Computed values

Task: estimate the r2SCAN result for CdMgSSe [Pmm2].
Answer: conventional cell volume 102.7 Å³ and number of formula units Z 1

Q: What does rev-vdW-DF2 give for Cl6InLu [C2]?
A: The unit cell volume is 438.8 Å³ and the number of atoms in the cell is 16.

Q: What does r2SCAN+rVV10 give for Cl5In4K [P-1]?
A: The unit-cell volume (20 atoms) is 605.6 Å³.

Task: estimate the PBEsol result for Al2Ga2N7Sc3 [R3m].
Answer: unit cell volume (hexagonal axes, 42 atoms) 413.5 Å³

Task: estimate the r2SCAN result for CdCs2CuGaS4 [Ima2].
Answer: unit cell volume (Z = 4) 947.5 Å³ and volume per atom 26.32 Å³

Q: What does r2SCAN give for AsBiGa2Sn4 [Aem2]?
A: The cell volume (Z = 4) is 1008 Å³ and the volume per atom is 31.49 Å³.

Q: What does r2SCAN give for Hf2MgMnN4 [I-4m2]?
A: The volume of the conventional unit cell is 179.0 Å³ and the number of formula units Z is 2.

Q: What does r2SCAN give for CoInZr [P-62m]?
A: The cell volume (9 atoms) is 159.6 Å³.

Task: estimate the AM05 result for As2Mo [P63/mmc].
Answer: unit cell volume (Z = 2) 111.1 Å³

Q: What does r2SCAN give for AlAs?
A: The cell volume V (Z = 4) is 183.6 Å³ and the volume per atom is 22.95 Å³.

Q: What does PBEsol give for Au8GaZn2 [C2/m]?
A: The unit cell volume is 359.6 Å³, the number of atoms in the cell is 22 and the volume per atom is 16.34 Å³.

Q: What does r2SCAN give for NaRhSe2 [P-3m1]?
A: The cell volume V (4 atoms) is 81.60 Å³.